First-principles data

compound	space group	system	theory	remark	result
Sn₂BiLiSe₄	P2/m, monoclinic	-	r2SCAN+rVV10	-	calculated band gap 0.00 eV
PtEuAs	I4₁md, tetragonal	-	r²SCAN	-	field gradient Vzz (Eu) 1.14 ×10²¹ V/m²; field gradient's asymmetry (Eu) 0.61; quadrupole coupling size (Eu) 24.9 MHz; highest NQR line (Eu) 7.03 MHz; field gradient Vzz (As) -6.87 ×10²¹ V/m²; field gradient's asymmetry (As) 0.11
Zr₂Rh contact on SiGe(001)	-	-	r2SCAN with HSE06 band edges	this method failed its lab check	electron barrier 0.53 eV; hole barrier 0.50 eV
MnRhGa2	P4/mmm	-	r²SCAN	-	wavelength (dip in reflectance) 530 nm; reflectance (dip in reflectance) 43 %
SiC	-	B migration by the vacancy mechanism, 4H, on C's site, paired with a vacancy of C, charge -1	RPA+ on r2SCAN's orbitals	this method missed its lab check	migration barrier (within the (0 0 1) plane) 4.16 eV
Pt₁₂Mg₃Sb	P4/mmm, tetragonal	-	r²SCAN	-	permittivity at 633 nm (ε1) -6.0; permittivity at 633 nm (ε2) 32
GaBa₂AsO	P2₁/m, monoclinic	600 K	r2SCAN+rVV10	-	lattice thermal conductivity (a) 0.72 W/(m K); lattice thermal conductivity (b) 1.0 W/(m K); lattice thermal conductivity (c) 0.71 W/(m K)
Ba₃Ge₂B₆O₁₆	P-1, triclinic	-	r²SCAN	-	electron effective mass 0.67 electron masses
CdTe (cadmium(II) telluride)	-	Na_Cd-Na_Cd associate	HSE06	a lower state of Na_Cd–Na_Cd(0) may be missing	metastable transition level above valence band (0/-1) 0.82 eV; metastable transition level below conduction band (0/-1) 0.69 eV
RhCrZnO₄	Imma, orthorhombic	-	r2SCAN+U	-	quadrupole coupling size (Cr) 2.86 MHz; highest NQR line (Cr) 1.44 MHz; field gradient Vzz (Rh) -0.98 ×10²¹ V/m²; field gradient's asymmetry (Rh) 0.69
IrCoCa	Imma, orthorhombic	-	r²SCAN	-	log moment slope with log volume 0.84; hydrostatic bulk modulus 120 GPa
Pt₂Y₃Si₃(010) surface	Cmcm, orthorhombic	thickness t = 10.3 Å	HSE06	-	calculated band gap 0.00 eV
Fe2ZrAl	Fm-3m	-	r²SCAN	-	nearest neighbours (Fe–Al) 2.68 Å; nearest neighbours (Fe–Zr) 2.68 Å
ordered Cd₀.₆Zn₀.₄Te	I-4m2, tetragonal	-	PET-OMAD-S (machine-learned potential)	-	lowest optical phonon at the zone centre (negative if imaginary) 32.39 cm⁻¹; mean lattice thermal conductivity at 300 K 4.764 W/(m K); lattice thermal conductivity across the c axis at 300 K 5.315 W/(m K); mean lattice thermal conductivity at 300 K with a single isotope of each element 4.844 W/(m K)
CsFeC₂O₆	R-3, rhombohedral	-	r2SCAN+U	-	largest spin moment within a sphere 4.06 μB
Al₃Cu₃Ni₂	P-1, triclinic	-	r²SCAN	-	resistivity times mean free path along worst axis 13.1 ×10⁻¹⁶ Ω m²